{"formula": "Ca4Ti3SnSi4O20", "sg": "P-1", "xc": "DFT-r2SCAN", "compression modulus [GPa]": 132}
{"formula": "Tl2MgNiAl10F36", "sg": "P-1", "xc": "DFT-r2SCAN", "compression modulus [GPa]": 55}
{"formula": "gallium orthoarsenate", "sg": "Cmmm", "xc": "DFT-r2SCAN", "compression modulus [GPa]": 218}
{"formula": "PtGaSi", "sg": "P4/nmm", "xc": "DFT-r2SCAN", "compression modulus [GPa]": 142}
{"formula": "HfTiN", "sg": "Cmmm", "xc": "DFT-r2SCAN", "compression modulus [GPa]": 208}
{"formula": "Y6PtSe2S3", "sg": "C2/m", "xc": "DFT-r2SCAN", "compression modulus [GPa]": 83}
{"formula": "Al3CdBi", "sg": "P21/m", "xc": "DFT-PBEsol", "compression modulus [GPa]": 64}
{"formula": "Y2AuAl6Si4", "sg": "R-3m", "xc": "DFT-r2SCAN", "compression modulus [GPa]": 90}
{"formula": "Sc2In2N", "sg": "R-3m", "xc": "DFT-r2SCAN", "compression modulus [GPa]": 91}
{"formula": "Gd3TaO7", "sg": "Pnma", "xc": "DFT-r2SCAN", "compression modulus [GPa]": 136}
{"formula": "Sn4SbSe3", "sg": "I4/mmm", "xc": "r²SCAN+rVV10", "compression modulus [GPa]": 56}
{"formula": "CaY2Ni9", "sg": "R3m", "xc": "DFT-r2SCAN", "compression modulus [GPa]": 135}
{"formula": "InAu2Sb", "sg": "R-3m", "xc": "DFT-PBEsol", "compression modulus [GPa]": 86}
{"formula": "Ta2Fe3Sn", "sg": "P63/mmc", "xc": "DFT-r2SCAN", "compression modulus [GPa]": 168}
{"formula": "Tb2FeSi2", "sg": "C2/m", "xc": "DFT-r2SCAN", "compression modulus [GPa]": 92}
{"formula": "Mn3V3O8", "sg": "P-1", "xc": "DFT-r2SCAN", "compression modulus [GPa]": 172}
{"formula": "Cu3Zn2", "sg": "Fdd2", "xc": "DFT-r2SCAN", "compression modulus [GPa]": 139}
{"formula": "cubic Laves phase LaAl2", "sg": "Fd-3m", "xc": "DFT (LDA)", "compression modulus [GPa]": 75, "experiment": "bulk modulus = 69 GPa"}
{"formula": "Sr2Th3Hf5N10", "sg": "C2/m", "xc": "DFT-r2SCAN", "compression modulus [GPa]": 197}
{"formula": "CoPt5Ni2", "sg": "I4/mmm", "xc": "DFT-PBEsol", "compression modulus [GPa]": 262}
{"formula": "MoFePt6", "sg": "P4/mmm", "xc": "DFT-r2SCAN", "compression modulus [GPa]": 260}
{"formula": "Si2S", "sg": "Cmcm", "xc": "r²SCAN+D4", "compression modulus [GPa]": 37}
{"formula": "NbPd4Pt4", "sg": "I4/mmm", "xc": "DFT-r2SCAN", "compression modulus [GPa]": 228}
{"formula": "LaIn2Bi", "sg": "P4/mmm", "xc": "r²SCAN+rVV10", "compression modulus [GPa]": 55}